Ba2 Cu2 Pu1 Se5 [C2/m, no. 12] was studied in r2SCAN+rVV10, where its me*[010] equals 7.1 m_0 and its effective electron mass at 10° to the c direction equals 25 m_0.
Within r2SCAN+rVV10, koettigite (Zn₃(AsO₄)₂·8H₂O) is found to have an electron effective mass along a direction 26° from the reciprocal axis c* of 0.41 m_0, an electron m* at 4° relative to [10−1] of 0.45 m_0 and a me*[010] of 0.48 m_0.
C₁₂H₁₇NO₅S [P-1, no. 2] was studied in r2SCAN+rVV10, where its effective electron mass at 19° to the a* axis equals 3.6 m_0 and its effective electron mass along a direction 18° from [010] equals 9.3 m_0.
Br4 Cs1 O1 W1 [C2, no. 5] was studied in r2SCAN+U+rVV10, where its me*[010] equals 1.1 m_0.
C₆H₄ClCu₂N₅ [Cc, no. 9] was studied in r2SCAN+rVV10, where its a-axis electron effective mass equals 1.6 m_0 and its me*[010] equals 3.4 m_0.
Hf1 K4 O4 [P-1, no. 2] was studied in DFT (r2SCAN), where its effective electron mass at 26° to the a* axis equals 0.50 m_0, its effective electron mass at 21° to the b* axis equals 0.54 m_0 and its electron m* at 4° relative to [101] equals 0.58 m_0.
Within r2SCAN+U, MgTaV2O6 [P1] is found to have an electron m* at 17° relative to [01−1] of 9.9 m_0 and an effective electron mass at 17° to the c direction of 28 m_0.
Within r2SCAN+rVV10, Ga1 In1 Te3 [P2₁/c, no. 14] is found to have an electron effective mass at 12° from the a axis of 0.39 m_0, an electron effective mass along a direction 12° from the reciprocal axis c* of 0.64 m_0 and a me*[010] of 0.77 m_0.
Within DFT (r2SCAN), As1 Cd1 O6 Sb1 [P-31c, no. 163] is found to have a conduction-band effective mass parallel to the ab plane of 0.26 m_0 and an electron effective mass along the c axis of 0.32 m_0.
Within r2SCAN+U, Ba1 Ca1 F7 Ni1 [P2₁/c, no. 14] is found to have an electron m* at 5° relative to [101] of 7.4 m_0 and an electron m* at 23° relative to [10−1] of 49 m_0.
Cr1 I1 K1 O6 [P2₁/c, no. 14] was studied in r2SCAN+rVV10, where its effective electron mass at 7° to the c direction equals 3.8 m_0, its me*[010] equals 8.3 m_0 and its effective electron mass at 7° to the a* axis equals 16 m_0.
LiZn2Mn3O8 [C2/m] was studied in r2SCAN+U, where its electron effective mass along a direction 2° from the reciprocal axis c* equals 0.59 m_0, its electron effective mass at 2° from the a axis equals 0.70 m_0 and its me*[010] equals 0.84 m_0.
Within DFT (r2SCAN), Mg2CdAs2 [P3m1] is found to have a conduction-band effective mass parallel to the ab plane of 0.22 m_0 and an electron effective mass along the c axis of 0.20 m_0.
Within r2SCAN+U+rVV10, Co1 I6 Np1 [C2/m, no. 12] is found to have an effective electron mass at 6° to the c direction of 3.8 m_0 and a me*[010] of 17 m_0.
TiO2-II [Pbcn] was studied in DFT (r2SCAN), where its a-axis electron effective mass equals 2.6 m_0, its electron effective mass along the c axis equals 3.1 m_0 and its me*[010] equals 4.5 m_0. Measurements on TiO2 (anatase, I41/amd) find an electron mass of 1 m_e (single crystal) and an electron mass of 1 m_e (approximate).
ordered Ba₁.₅Ca₀.₅ReN₃ [P-3m1, no. 164] was studied in DFT (r2SCAN), where its conduction-band effective mass parallel to the ab plane equals 1.2 m_0 and its electron effective mass along the c axis equals 1.5 m_0.
Within DFT (r2SCAN), SrCa2AsN [P4/mmm] is found to have a conduction-band effective mass parallel to the ab plane of 0.71 m_0 and an electron effective mass along the c axis of 0.11 m_0.
Within DFT (r2SCAN), Al1 As3 Si1 [Pnma, no. 62] is found to have an a-axis electron effective mass of 0.21 m_0, an electron effective mass along the c axis of 0.29 m_0 and a me*[010] of 0.37 m_0.
Na2 Pb1 Se4 U1 [P2/m, no. 10] was studied in r2SCAN+rVV10, where its me*[010] equals 3.5 m_0.
Ag1 Ga1 La2 Se5 [Cmc2₁, no. 36] was studied in r2SCAN+rVV10, where its a-axis electron effective mass equals 0.17 m_0, its electron effective mass along the c axis equals 1.0 m_0 and its me*[010] equals 2.4 m_0.
Sc₂(SeO₃)₃ (scandium selenite) [P6₃/m, no. 176] was studied in DFT (r2SCAN), where its conduction-band effective mass parallel to the ab plane equals 2.2 m_0 and its electron effective mass along the c axis equals 0.71 m_0.
Within r2SCAN+rVV10, Pu1 Rb2 Se4 Sn1 [P2/m, no. 10] is found to have an electron effective mass at 7° from the a axis of 3.7 m_0, a me*[010] of 8.4 m_0 and an electron effective mass along a direction 7° from the reciprocal axis c* of 28 m_0.
Cu₃PS₄ (copper thiophosphate) [I-42m, no. 121] was studied in DFT (r2SCAN), where its conduction-band effective mass parallel to the ab plane equals 0.56 m_0 and its electron effective mass along the c axis equals 1.4 m_0.
Within r2SCAN+U, Co1 O3 Sc1 [Pnma, no. 62] is found to have an a-axis electron effective mass of 1.4 m_0, an electron effective mass along the c axis of 1.4 m_0 and a me*[010] of 4.2 m_0.